- TiIrZn2 in P2_1/m, #11: r2SCAN meta-GGA field gradient Vzz (Ti) 3.18 ×10²¹ V/m², field gradient's asymmetry (Ti) 0.91, quadrupole coupling size (Ti) 19.0 MHz, highest NQR line (Ti) 3.71 MHz
- Sr2ScMoO6 in P-1, #2: r2SCAN+U field gradient Vzz (Sr) -2.56 ×10²¹ V/m², field gradient's asymmetry (Sr) 0.48, quadrupole coupling size (Sr) 18.9 MHz, highest NQR line (Sr) 3.09 MHz, field gradient Vzz (Sc) 1.75 ×10²¹ V/m², field gradient's asymmetry (Sc) 0.43
- Sr3Rh4Ge4 in I-43m: r2SCAN meta-GGA field gradient Vzz (Sr) -15.2 ×10²¹ V/m², field gradient's asymmetry (Sr) 0.00, quadrupole coupling size (Sr) 112 MHz, highest NQR line (Sr) 18.7 MHz, field gradient Vzz (Rh) -1.91 ×10²¹ V/m², field gradient's asymmetry (Rh) 0.00
- BaRuIn3 in Pm-3m: r2SCAN meta-GGA field gradient Vzz (Ba) 0.00 ×10²¹ V/m², field gradient Vzz (Ru) 0.00 ×10²¹ V/m², field gradient Vzz (In) -31.7 ×10²¹ V/m², field gradient's asymmetry (In) 0.00, quadrupole coupling size (In) 591 MHz, highest NQR line (In) 98.5 MHz
- LaAgOSe in P4/nmm, #129: r2SCAN meta-GGA field gradient Vzz (O) 0.32 ×10²¹ V/m², field gradient's asymmetry (O) 0.00, quadrupole coupling size (O) 0.196 MHz, highest NQR line (O) 0.059 MHz, field gradient Vzz (Se) 9.08 ×10²¹ V/m², field gradient's asymmetry (Se) 0.00
- La2RuIrB2N2 in P-4m2: r2SCAN meta-GGA field gradient Vzz (La) -7.45 ×10²¹ V/m², field gradient's asymmetry (La) 0.05, quadrupole coupling size (La) 37.1 MHz, highest NQR line (La) 7.95 MHz, field gradient Vzz (Ru) 14.3 ×10²¹ V/m², field gradient's asymmetry (Ru) 0.00
- Co3Se2S2 in C2/m: r2SCAN meta-GGA field gradient Vzz (Se) -4.46 ×10²¹ V/m², field gradient's asymmetry (Se) 0.70, field gradient Vzz (S) 1.81 ×10²¹ V/m², field gradient's asymmetry (S) 0.12, quadrupole coupling size (S) 3.04 MHz, highest NQR line (S) 1.52 MHz
- Tl3AgPu2O9 in P-3m1, #164: r2SCAN+U field gradient Vzz (Ag) -0.78 ×10²¹ V/m², field gradient's asymmetry (Ag) 0.00
- Pd7InSn2 in I4/mmm, #139: r2SCAN meta-GGA field gradient Vzz (In) -1.93 ×10²¹ V/m², field gradient's asymmetry (In) 0.00, quadrupole coupling size (In) 36.0 MHz, highest NQR line (In) 6.00 MHz, field gradient Vzz (Sn) -7.58 ×10²¹ V/m², field gradient's asymmetry (Sn) 0.00
- MgSb2S4 in C2/m, #12: r2SCAN+rVV10 field gradient Vzz (Mg) 0.26 ×10²¹ V/m², field gradient's asymmetry (Mg) 0.76, quadrupole coupling size (Mg) 1.24 MHz, highest NQR line (Mg) 0.342 MHz, field gradient Vzz (Sb) -23.1 ×10²¹ V/m², field gradient's asymmetry (Sb) 0.11
- BaAgScSe3 in Cmcm, #63: r2SCAN+rVV10 field gradient Vzz (Ag) -2.12 ×10²¹ V/m², field gradient's asymmetry (Ag) 0.75, field gradient Vzz (Ba) 1.76 ×10²¹ V/m², field gradient's asymmetry (Ba) 0.40, quadrupole coupling size (Ba) 10.0 MHz, highest NQR line (Ba) 5.14 MHz
- Rb4LiCu3F12 in I4/mmm, #139: r2SCAN meta-GGA field gradient Vzz (Rb) -0.64 ×10²¹ V/m², field gradient's asymmetry (Rb) 0.31, quadrupole coupling size (Rb) 2.05 MHz, highest NQR line (Rb) 1.04 MHz, field gradient Vzz (Li) -0.11 ×10²¹ V/m², field gradient's asymmetry (Li) 0.00
- BaMgNiGa2 in P4/mmm: r2SCAN meta-GGA field gradient Vzz (Ga) -13.3 ×10²¹ V/m², field gradient's asymmetry (Ga) 0.42, quadrupole coupling size (Ga) 55.0 MHz, highest NQR line (Ga) 28.3 MHz
- BaPdPtBi2 in P21/m: r2SCAN+rVV10 field gradient Vzz (Ba) 4.05 ×10²¹ V/m², field gradient's asymmetry (Ba) 0.95, quadrupole coupling size (Ba) 23.1 MHz, highest NQR line (Ba) 13.2 MHz, field gradient Vzz (Pd) -0.73 ×10²¹ V/m², field gradient's asymmetry (Pd) 0.71
- BaScCo4P4 in P4/mmm, #123: r2SCAN meta-GGA field gradient Vzz (Ba) -10.8 ×10²¹ V/m², field gradient's asymmetry (Ba) 0.00, quadrupole coupling size (Ba) 61.6 MHz, highest NQR line (Ba) 30.8 MHz, field gradient Vzz (Sc) -1.23 ×10²¹ V/m², field gradient's asymmetry (Sc) 0.00
- Rb2KPu3O12 in R-3m, #166: r2SCAN+U field gradient Vzz (Rb) -0.46 ×10²¹ V/m², field gradient's asymmetry (Rb) 0.01, quadrupole coupling size (Rb) 1.50 MHz, highest NQR line (Rb) 0.750 MHz, field gradient Vzz (K) 0.21 ×10²¹ V/m², field gradient's asymmetry (K) 0.00